[r2SCAN+rVV10] rhombohedral Sb2TeI in R-3m: volume of the unit cell (hexagonal axes, 24 atoms) = 844.6 Å³, volume per atom = 35.19 Å³
[r2SCAN-L] tetragonal Mg2HgN2 in I4/mmm: unit cell volume = 129.2 Å³, number of atoms in the cell = 10
[r2SCAN meta-GGA] hexagonal LaCu2Zn3 in P6/mmm: cell volume V = 101.0 Å³, number of formula units Z = 1
[DFT-LDA] cubic SnOS in P213: unit cell volume (Z = 4) = 183.7 Å³
[GGA-PBEsol] tetragonal SbAl4N2As3 in I-4m2: unit-cell volume = 351.8 Å³, number of formula units Z = 2
[GGA-PBEsol] monoclinic In2GaAlP2As2 in Cm: unit cell volume = 384.6 Å³, number of formula units Z = 2, volume per atom = 24.03 Å³
[GGA-PBEsol] trigonal Ca3YAl8 in P3m1: unit-cell volume = 246.7 Å³, number of atoms in the cell = 12, volume per atom = 20.56 Å³
[GGA-PBE] rhombohedral Zr3N2 in R-3m: unit cell volume (hexagonal axes, 15 atoms) = 219.4 Å³, volume per atom = 14.62 Å³
[PET-OMat-S (machine-learned potential)] CsKLiSb in R3m: unit cell volume (hexagonal axes) = 519.2 Å³, number of formula units Z = 3
[rVV10] monoclinic Y3BiS4Se2 in Pm: cell volume V (10 atoms) = 271.5 Å³
[GGA-PBEsol] trigonal Si5C4Ge in P3m1: unit cell volume = 119.7 Å³, number of formula units Z = 1, volume per atom = 11.97 Å³
[r2SCAN meta-GGA] hexagonal Cu3Sn in P63/mmc: cell volume = 112.5 Å³, number of formula units Z = 2
[r2SCAN+rVV10] CaIn2Sb2 in R-3m: unit cell volume (hexagonal axes, Z = 3) = 476.2 Å³
[r2SCAN meta-GGA] monoclinic Co2TiO6 in P21/c: volume of the unit cell = 164.9 Å³, number of atoms in the cell = 18
[GGA-PBEsol] trigonal SrCd2As2 in P-3m1: volume of the unit cell (5 atoms) = 125.4 Å³, volume per atom = 25.08 Å³
[r2SCAN+rVV10] TiMo2Ru in Immm: unit cell volume = 119.7 Å³, number of atoms in the cell = 8, volume per atom = 14.97 Å³
[r2SCAN meta-GGA] rhombohedral Rb2BiPb3 in R-3m: unit cell volume (hexagonal axes, Z = 3) = 667.1 Å³
[r2SCAN+rVV10] La6RuSe5 in C2/m: conventional cell volume (24 atoms) = 679.7 Å³
[r2SCAN meta-GGA] La5FeAg2 in Pbam: unit cell volume (Z = 2) = 470.7 Å³
[r2SCAN meta-GGA] trigonal Li2VO2 in P-3m1: volume of the unit cell = 43.15 Å³, number of formula units Z = 1
[PET-OMAD-S (machine-learned potential)] monoclinic CsAlS2 in C2/c: cell volume V = 479.9 Å³, number of atoms in the cell = 16
[r2SCAN meta-GGA] monoclinic Cu4In2SnSb in Pm: unit cell volume = 144.1 Å³, number of atoms in the cell = 8
[SevenNet-l3i5 (machine-learned potential)] rhombohedral PdPtH6 in R-3: unit-cell volume (hexagonal axes) = 208.3 Å³, number of formula units Z = 3, volume per atom = 8.680 Å³
[r2SCAN meta-GGA] tetragonal CaBeSiO4 in I-4: unit cell volume = 166.5 Å³, number of formula units Z = 2, volume per atom = 11.89 Å³